Computed values

Within DFT (r2SCAN), orthorhombic PbOHI (Pnma) is found to have an average Bader charge of Pb of 1.30 e, an average Bader charge of O of -1.24 e, an average Bader charge of H of 0.57 e and an average Bader charge of I of -0.62 e.
Within DFT (r2SCAN), orthorhombic Ga₂Co₂Sr (Fddd) is found to have an average Bader charge of Sr of 1.38 e, an average Bader charge of Co of -0.45 e and an average Bader charge of Ga of -0.24 e.
monoclinic Nb₂SbO₆ (C2/c) was studied in DFT (r2SCAN), where its average Bader charge of Nb equals 2.71 e, its average Bader charge of Sb equals 2.00 e and its average Bader charge of O equals -1.24 e.
Within DFT (r2SCAN), tetragonal CdAg₂GeS₄ (I-42m) is found to have an average Bader charge of Ag of 0.44 e, an average Bader charge of Cd of 0.97 e, an average Bader charge of Ge of 1.43 e and an average Bader charge of S of -0.82 e.
orthorhombic IrMg₄La (Pmma) was studied in DFT (r2SCAN), where its average Bader charge of La equals 1.09 e, its average Bader charge of Mg equals 0.88 e and its average Bader charge of Ir equals -4.61 e.
cubic Bi₄Si₃O₁₂ (I-43d) was studied in DFT (r2SCAN), where its average Bader charge of Bi equals 2.07 e, its average Bader charge of Si equals 3.31 e and its average Bader charge of O equals -1.52 e.
Within DFT (r2SCAN), rhombohedral Hf₅Sc₃N₈ (R-3m) is found to have an average Bader charge of Sc of 1.76 e, an average Bader charge of Hf of 2.11 e and an average Bader charge of N of -1.98 e.
Within DFT (r2SCAN), tetragonal Co₂MnCr (P4/mmm) is found to have an average Bader charge of Cr of 0.64 e, an average Bader charge of Mn of 0.46 e and an average Bader charge of Co of -0.55 e.
orthorhombic InRhNb (Immm) was studied in DFT (r2SCAN), where its average Bader charge of Nb equals 0.83 e, its average Bader charge of Rh equals -0.96 e and its average Bader charge of In equals 0.13 e.
Within DFT (r2SCAN), ScNi15Al4 (P4/mmm) is found to have an average Bader charge of Sc of 1.49 e, an average Bader charge of Ni of -0.64 e and an average Bader charge of Al of 2.03 e.
Within DFT (r2SCAN), orthorhombic Al₆ZnNi₅ (Cmmm) is found to have an average Bader charge of Ni of -1.91 e, an average Bader charge of Zn of -1.05 e and an average Bader charge of Al of 1.77 e.
D03 GaFe₃ was studied in DFT (r2SCAN), where its average Bader charge of Fe equals 0.02 e and its average Bader charge of Ga equals -0.07 e.
Within r2SCAN+rVV10, Ca3La3YS8 (R-3m) is found to have an average Bader charge of Ca of 1.48 e, an average Bader charge of La of 1.75 e, an average Bader charge of Y of 1.97 e and an average Bader charge of S of -1.46 e.
Cu4Au4Zn (I4/mmm) was studied in DFT (r2SCAN), where its average Bader charge of Cu equals 0.26 e, its average Bader charge of Au equals -0.39 e and its average Bader charge of Zn equals 0.52 e.
orthorhombic Am₂CuRbS₄ (Cmcm) was studied in DFT (r2SCAN), where its average Bader charge of Rb equals 0.82 e, its average Bader charge of Cu equals 0.51 e, its average Bader charge of Am equals 1.68 e and its average Bader charge of S equals -1.17 e.
Within DFT (r2SCAN), sarrabusite (Pb₅CuSe₄O₁₂Cl₄) is found to have an average Bader charge of Pb of 1.47 e, an average Bader charge of Cu of 1.23 e, an average Bader charge of Se of 2.04 e, an average Bader charge of Cl of -0.72 e and an average Bader charge of O of -1.15 e.